Calculations on PHF2 (P212121) with PET-MAD-S 1.6+D3(BJ) (machine-learned potential) yield a unit cell volume (16 atoms) of 210.4 Å³ and a volume per atom of 13.15 Å³.
Calculations on AlRuVO5 (P21/c) with r²SCAN yield a unit cell volume of 303.7 Å³, a number of atoms in the cell of 32 and a volume per atom of 9.490 Å³.
With GGA-PBE, we obtain for NaCuO (I4/mmm) a unit cell volume (24 atoms) of 376.2 Å³.
Calculations on Th2ZrNbSb2 (Immm) with r²SCAN yield a unit cell volume (Z = 2) of 315.0 Å³ and a volume per atom of 26.25 Å³.
Calculations on Bi (I4/mmm) with r²SCAN yield a unit cell volume (2 atoms) of 62.61 Å³ and a volume per atom of 31.31 Å³.
With SevenNet-0 (machine-learned potential), we obtain for VCr2Rh5 (I4/mmm) a unit cell volume (Z = 2) of 218.7 Å³.
Calculations on LiCa2CeSeS3 (Cmcm) with r²SCAN yield a unit cell volume (32 atoms) of 728.0 Å³.
With GGA-PBEsol, we obtain for Sc2NiAs (P21/m) a unit cell volume (Z = 2) of 137.5 Å³.